Calculations on Ca2 Ir1 O6 Ru1 (space group P2$_1$/c) with DFT-r2SCAN yield a volume of 11.4 Å³ per atom.